At the DFT-r2SCAN level, Sn3Ba (space group P63/mmc, No. 194) shows an Im ε_inter at ħω = 0.5 eV of 34, an Im ε_inter at ħω = 0.75 eV of 22, an Im ε_inter at ħω = 1 eV of 13, an Im ε_inter at ħω = 1.25 eV of 12, an Im ε_inter at ħω = 1.5 eV of 14 and an Im ε_inter at ħω = 2 eV of 19.
According to DFT-r2SCAN, Fe2Rh4GaAl (space group P4/mmm) has an Im ε_inter at ħω = 3 eV of 22 and an Im ε_inter at ħω = 5 eV of 6.1.
At the DFT-r2SCAN level, GaZnRh (space group Pmmm, No. 47) shows an Im ε_inter at ħω = 0.5 eV of 26, an Im ε_inter at ħω = 0.75 eV of 6.1, an Im ε_inter at ħω = 1 eV of 4.2, an Im ε_inter at ħω = 1.25 eV of 4.4, an Im ε_inter at ħω = 1.5 eV of 5.2 and an Im ε_inter at ħω = 2 eV of 5.5.
According to r2SCAN+rVV10, Fr2ScTe3 (space group Cmcm) has an Im ε_inter at ħω = 0.5 eV of 0.00, an Im ε_inter at ħω = 0.75 eV of 0.00, an Im ε_inter at ħω = 1 eV of 0.08, an Im ε_inter at ħω = 1.25 eV of 0.26, an Im ε_inter at ħω = 1.5 eV of 0.34 and an Im ε_inter at ħω = 2 eV of 0.74.
According to DFT-r2SCAN, Y4PdAl3 (space group P4/mmm) has an Im ε_inter at ħω = 0.5 eV of 25, an Im ε_inter at ħω = 0.75 eV of 31, an Im ε_inter at ħω = 1 eV of 38, an Im ε_inter at ħω = 1.25 eV of 28, an Im ε_inter at ħω = 1.5 eV of 29 and an Im ε_inter at ħω = 2 eV of 27.
According to DFT-r2SCAN, PtFe2W (space group P4/mmm, No. 123) has an Im ε_inter at ħω = 3 eV of 22 and an Im ε_inter at ħω = 5 eV of 8.3.
According to DFT-r2SCAN, Al12Ag7Sr2 (space group P-6, No. 174) has an Im ε_inter at ħω = 0.5 eV of 110, an Im ε_inter at ħω = 0.75 eV of 75, an Im ε_inter at ħω = 1 eV of 51, an Im ε_inter at ħω = 1.25 eV of 36, an Im ε_inter at ħω = 1.5 eV of 32 and an Im ε_inter at ħω = 2 eV of 30.
According to DFT-r2SCAN, Sc3IrGa3Sn2 (space group P-62m) has an Im ε_inter at ħω = 3 eV of 21 and an Im ε_inter at ħω = 5 eV of 9.7.
At the DFT-r2SCAN level, Zn15Mg2Ba2 (space group R-3m, No. 166) shows an Im ε_inter at ħω = 3 eV of 9.6 and an Im ε_inter at ħω = 5 eV of 3.4.
According to DFT-r2SCAN, LaAuZn (space group P63/mmc) has an Im ε_inter at ħω = 3 eV of 7.3 and an Im ε_inter at ħω = 5 eV of 8.2.
At the r2SCAN+rVV10 level, BiCsN (space group C2/m, No. 12) shows an Im ε_inter at ħω = 3 eV of 7.0 and an Im ε_inter at ħω = 5 eV of 4.6.
According to r2SCAN+rVV10, Ba3Au2Bi4 (space group C2/m) has an Im ε_inter at ħω = 3 eV of 11 and an Im ε_inter at ħω = 5 eV of 6.4.